Computed values

MnTiB in P-62m was studied in r²SCAN (remark: metallic, and in good metals electrons carry most of the heat), where its ratio of bulk to shear moduli (K/G) equals 1.21, its longitudinal wave velocity equals 8.39 km s⁻¹, its shear wave velocity equals 5.26 km s⁻¹, its average speed of sound equals 5.80 km s⁻¹, its Debye temperature equals 780 K and its lower limit of lattice thermal conductivity equals 2.1 W m⁻¹ K⁻¹.
Within r²SCAN, CaBa2AsO6 in Fm-3m (remark: metallic, and in good metals electrons carry most of the heat) is found to have a ratio of bulk to shear moduli (K/G) of 1.92, a longitudinal wave velocity of 5.98 km s⁻¹, a shear wave velocity of 3.32 km s⁻¹, an average speed of sound of 3.70 km s⁻¹, a Debye temperature of 456 K and a lower limit of lattice thermal conductivity of 1.2 W m⁻¹ K⁻¹.
Sn4IrRhMg2 in Amm2 was studied in r²SCAN (remark: metallic, and in good metals electrons carry most of the heat), where its ratio of bulk to shear moduli (K/G) equals 2.25, its longitudinal wave velocity equals 4.39 km s⁻¹, its shear wave velocity equals 2.32 km s⁻¹, its average speed of sound equals 2.59 km s⁻¹, its Debye temperature equals 283 K and its lower limit of lattice thermal conductivity equals 0.67 W m⁻¹ K⁻¹.
Within r²SCAN+rVV10, LaPtSb in P63/mmc (remark: metallic, and in good metals electrons carry most of the heat) is found to have a ratio of bulk to shear moduli (K/G) of 2.88, a longitudinal wave velocity of 3.80 km s⁻¹, a shear wave velocity of 1.85 km s⁻¹, an average speed of sound of 2.08 km s⁻¹, a Debye temperature of 211 K and a lower limit of lattice thermal conductivity of 0.49 W m⁻¹ K⁻¹.
AlCu2La5 in I4/mcm was studied in r²SCAN (remark: metallic, and in good metals electrons carry most of the heat), where its ratio of bulk to shear moduli (K/G) equals 2.85, its longitudinal wave velocity equals 3.11 km s⁻¹, its shear wave velocity equals 1.52 km s⁻¹, its average speed of sound equals 1.71 km s⁻¹, its Debye temperature equals 166 K and its lower limit of lattice thermal conductivity equals 0.37 W m⁻¹ K⁻¹.
FeK2F5 in C2/m was studied in r²SCAN+U, where its ratio of bulk to shear moduli (K/G) equals 1.77, its longitudinal wave velocity equals 4.69 km s⁻¹, its shear wave velocity equals 2.66 km s⁻¹, its average speed of sound equals 2.96 km s⁻¹, its Debye temperature equals 358 K and its lower limit of lattice thermal conductivity equals 0.92 W m⁻¹ K⁻¹.
Within r²SCAN, Ta3Ni20B6 in Fm-3m (remark: metallic, and in good metals electrons carry most of the heat) is found to have a ratio of bulk to shear moduli (K/G) of 2.50, a longitudinal wave velocity of 6.29 km s⁻¹, a shear wave velocity of 3.21 km s⁻¹, an average speed of sound of 3.60 km s⁻¹, a Debye temperature of 498 K and a lower limit of lattice thermal conductivity of 1.5 W m⁻¹ K⁻¹.
Within r²SCAN, ScHf4Co5 in P4/mmm (remark: metallic, and in good metals electrons carry most of the heat) is found to have a ratio of bulk to shear moduli (K/G) of 1.71, a longitudinal wave velocity of 4.78 km s⁻¹, a shear wave velocity of 2.74 km s⁻¹, an average speed of sound of 3.05 km s⁻¹, a Debye temperature of 361 K and a lower limit of lattice thermal conductivity of 0.90 W m⁻¹ K⁻¹.